DFT results

(001) VCoSi surface (space group Pnma), slab thickness = 10.1 Å
functional: BLYP
remark: doubtful: it includes the strain energy of another functional's geometry
E<sub>surf</sub>: 2.37 J m-2

(100) C<sub>6</sub>H<sub>18</sub>B<sub>10</sub>O<sub>2</sub> surface (space group P-1)
functional: r2SCAN+rVV10
E<sub>surf</sub>: 0.10 J m-2

(100) antiperovskite K<sub>3</sub>AuO surface
functional: r2SCAN
E<sub>surf</sub>: 0.26 J m-2

(110) PrAs surface (space group Fm-3m), terminated by a half-occupied layer of PrAs over PrAs
functional: r2SCAN+rVV10
E<sub>surf</sub>: 1.21 J m-2

(100) TmSb<sub>15</sub>Br<sub>48</sub> surface (space group Cm)
functional: r2SCAN+rVV10
E<sub>surf</sub>: 0.16 J m-2

Ca2NiRh4B4 (space group Fmmm), (010) surface, no spin
functional: r2SCAN
E<sub>surf</sub>: 1.65 J m-2

Ca3Ga2Ge4 (space group C2/m), (010) surface, 4.1 Å film
functional: HISS
remark: doubtful: it includes the strain energy of another functional's geometry
E<sub>surf</sub>: 0.89 J m-2

(100) A15 V<sub>3</sub>As surface (space group Pm-3n), terminated by a half-occupied layer of V over V<sub>2</sub>As
functional: r2SCAN
E<sub>surf</sub>: 2.52 J m-2

(001) Cr<sub>2</sub>B surface (space group I4/mcm), without spin polarization
functional: r2SCAN
E<sub>surf</sub>: 3.85 J m-2

(021) Be<sub>4</sub>GeSi surface (space group Cmmm)
functional: r2SCAN
remark: perhaps lowered by a distortion
E<sub>surf</sub>: 0.40 J m-2

(0001) InGeTe surface (space group R-3m)
functional: r2SCAN+rVV10
E<sub>surf</sub>: 0.13 J m-2

(20-3) Sr<sub>2</sub>PtZn<sub>3</sub> surface (space group Cm)
functional: r2SCAN
E<sub>surf</sub>: 0.79 J m-2

(001) MgZnO<sub>2</sub> surface (space group I4<sub>1</sub>/amd), slab thickness = 6.4 Å
functional: PET-OMat-S (machine-learned potential)
E<sub>surf</sub>: 0.69 J m-2

(10-17) K<sub>4</sub>BeSb<sub>2</sub> surface (space group R-3m)
functional: r2SCAN+rVV10
E<sub>surf</sub>: 0.30 J m-2

La3Ni3Sn4 (space group I-43d), (310) surface, no spin
functional: r2SCAN
E<sub>surf</sub>: 0.96 J m-2

(11-23) MgInGaO<sub>4</sub> surface (space group R3m)
functional: r2SCAN
E<sub>surf</sub>: 1.58 J m-2